Computed values

r2SCAN, with independent particles gives Ir2Ca2O7 (Fd-3m, No. 227) an extinction coefficient κ of the film at a wavelength of 248 nm of 1.08 and a film refractive index at 248 nm of 1.77.
r2SCAN+U predicts that a random alloy of YTi0.875V0.125O3 (Pnma) has an E_f of -3.56 eV atom⁻¹.
DFT-r2SCAN predicts that zinc chromate (Cmcm, No. 63) has a hole effective mass along a of 1.5 m_0, a hole effective mass along the c axis of 1.7 m_0 and a m*h,b of 1.7 m_0.
r2SCAN+U gives La3CeO6 (R-3) a splitting between the top valence band and the next same-spin band of 0.20 eV.
Boltzmann equation in r2SCAN+rVV10 gives Sc2SeS2 (Fddd, No. 70) (temperature: 300) a mean κ_lat at T = 300 K obtained by solving the phonon Boltzmann equation with r2SCAN force constants of 5.73 W/(m K), a worst-direction phonon thermal conductivity kph at 300 K (Boltzmann transport, r2SCAN) of 5.46 W/(m K), a ratio of maximum to minimum directional lattice thermal conductivity at 300 K from the Boltzmann transport equation with the r2SCAN functional of 1.13, a r2SCAN BTE mode-averaged phonon linewidth normalized by frequency at 300 K of 1.10 % and an off-diagonal fraction κOD/κL at 300 K (BTE, r2SCAN) of 5.70 %.
N12 predicts that Pt7Cu (Fm-3m) has a density of states within about 0.4 eV of the Fermi energy of 1.170 states/eV per atom.
r2SCAN+rVV10 predicts that In4Bi3 (R-3) has an average Bader volume of In of 26.4 Å^3 and an average Bader volume of Bi of 33.9 Å^3.
DFT-r2SCAN gives BiAu3Mg2 (P4/mmm, No. 123) a maximum ρλ over the transport axes of 12.3 ×10⁻¹⁶ Ω m².
DFT-r2SCAN predicts that Y5Ir2Ga (I4/mcm) has a maximum ρλ over the transport axes of 27.1 ×10⁻¹⁶ Ω m² and a transport spin polarization of 6 %.
DFT-r2SCAN predicts that GaNi3V2 (Cmmm, No. 65) has a real permittivity ε′ at 633 nm of 7.3 and an absorptive part ε2 of the complex permittivity for 633 nm light of 26.
DFT-r2SCAN predicts that TiW2ZrC4 (C2/m, No. 12) has a V/N of 10.9 Å3/atom.
DFT-r2SCAN gives KSrNpO4 (I4mm) an E_f of -2.98 eV atom⁻¹.
DFT-r2SCAN gives CaNi2Al4 (Pnma) an avg. Bader charge (Ca) of 1.25 e, an avg. Bader charge (Ni) of -2.82 e and an avg. Bader charge (Al) of 1.10 e.
DFT-r2SCAN predicts that TiCaTeO6 (P312, No. 149) has a largest component of the Pockels tensor of 4.19 pm/V, a (n³r)_max of 37.3 pm/V and a maximum electro-optic figure of merit n³r/ε (ε along the field) of 2.35 pm/V.
r2SCAN+U predicts that FeCoF4 (P21/c, No. 14) (for T = 300 K) has a lattice contribution to the thermal conductivity of 8.6 W/(m K), a lattice thermal conductivity κl in the absence of isotopic disorder of 8.6 W/(m K), a phonon thermal conductivity κph in grains of size 100 nm of 6.7 W/(m K), a lattice heat diffusivity of 2.9 mm²/s, an isochoric volumetric heat capacity of 2.98 MJ/(m³ K) and an anharmonic phonon line width in % of frequency (heat-capacity-weighted average) of 2.5.
rVV10 gives TaNbAl (I4mm) a density of states within about 0.2 eV of the Fermi energy of 1.046 states/eV per atom and a mean Fermi velocity ⟨vF⟩ of 2.767 10⁵ m/s.
r2SCAN+rVV10 gives a TiN(001) coating on C54-type TiSi2(111) a separation work of 1.32 J/m², a work of adhesion Wad (at most 2γ_metal) of 1.32 J/m², an angle of contact of 105 deg and an interfacial spacing d of 1.99 Å.
HSE06+D3 predicts that ZnLiCl3 (Cmc21, No. 36) has an E_f of -1.64 eV atom⁻¹.
r2SCAN with spin–orbit coupling gives holes in Ag2ZnSiSe4 (I-4) a (S²σ/τ)_max at T = 300 K of 29 ×10¹⁰ W/(m K² s), a (S²σ/τ)_max at T = 600 K of 49 ×10¹⁰ W/(m K² s) and a (S²σ/τ)_max at T = 900 K of 56 ×10¹⁰ W/(m K² s).
DFT-PBEsol gives In4P2AsSb (P-4m2, No. 115) a lowest Γ-point phonon frequency excluding acoustic modes (imaginary reported as negative) of 38.77 cm^-1, a directionally averaged lattice thermal conductivity κL at 300 K of 12.43 W/(m K), a κ_lat ⊥ c at 300 K of 13.91 W/(m K), a lattice thermal conductivity parallel to c (300 K) of 9.472 W/(m K) and a directionally averaged lattice thermal conductivity at 300 K without isotope scattering of 12.47 W/(m K).
r2SCAN+rVV10 predicts that BiZrHfSb (P-6m2, No. 187) (remark: metallic, and in good metals electrons carry most of the heat) has a Pugh ratio (K/G) of 2.14, a longitudinal sound velocity vL of 4.02 km s⁻¹, a transverse elastic wave velocity vt of 2.16 km s⁻¹, an average acoustic velocity of 2.41 km s⁻¹, a Debye temp. of 245 K and a minimum lattice thermal conductivity κ_min of 0.54 W/(m K).
DFT-r2SCAN predicts that Al2AgIr2NiTi2 (P-4m2, No. 115) has a 3d-projected electron count per Ti site in the occupied bands of 2.9, a DOS-weighted average of E − EF over occupied Ti 3d states of -2.70 eV, a 3d-projected electron count per Ni site in the occupied bands of 8.8, a DOS-weighted average of E − EF over occupied Ni 3d states of -2.77 eV, a 5d-projected electron count per Ir site in the occupied bands of 8.1 and a DOS-weighted average of E − EF over occupied Ir 5d states of -3.52 eV.
DFT-r2SCAN gives Zr2Rh12Si7 (P-3) a principal component of the electric field gradient at the zirconium site of -0.94 ×10²¹ V/m², a Zr-site field-gradient asymmetry parameter of 0.00, an abs(CQ) for Zr of 3.98 MHz and a maximum zirconium nuclear quadrupole resonance (NQR) frequency of 1.19 MHz.
r2SCAN+SOC predicts that Sc substituting for Zr (next to 2 N and 2 Ru) in Zr4RuN2 (Cmcm) (1 in 16) has a substitution energy E_sub of 0.21 eV.
DFT-r2SCAN predicts that WTa10 (C2/m, No. 12) has a plasma energy of 6.26 eV, a √⟨v_F²⟩ of 4.92 ×10⁵ m/s, a ρ0 × λ of 6.78 ×10⁻¹⁶ Ω m², a lowest plasma frequency ωp of 6.16 eV, a maximum plasma frequency of 6.39 eV and a figure of merit ρλ along the optimal transport axis of 6.71 ×10⁻¹⁶ Ω m².
r2SCAN+rVV10 predicts that fcc Au(110) grown on cubic MnO(100) has a shortest interatomic distance across the interface of 2.67 Å and an interfacial dipole energy of 1.64 eV.
DFT-r2SCAN gives CuNi9Sc2 (P4/mmm, No. 123) an abs(CQ) for Cu of 1.22 MHz and a maximum copper nuclear quadrupole resonance (NQR) frequency of 0.611 MHz.
DFT-r2SCAN gives scheelite hafnium germanate a specific heat c at T = 300 K of 0.342 J g⁻¹ K⁻¹.
r2SCAN with HSE06 band edges predicts that Li replacing Zn in RbZn2BO3Cl2 (R32, No. 155) (remark: further charges may be stable) has a (0/-) CTL above the VBM of 1.75 eV and a (0/-) CTL below the CBM of 3.86 eV.
r2SCAN+rVV10 predicts that Al (Fm-3m) has a K0 of 94 GPa. Experimentally, Al (Fm-3m) has a bulk modulus of 75.5 GPa (99.996% purity).
DFT-r2SCAN gives Zn2IrRh (Fm-3m, No. 225) a real permittivity ε′ at 633 nm of -1.7 and an absorptive part ε2 of the complex permittivity for 633 nm light of 9.1.
DFT-PBEsol predicts that SnAl3Ta2 (Fmmm, No. 69) has an E_f of 0.05 eV atom⁻¹.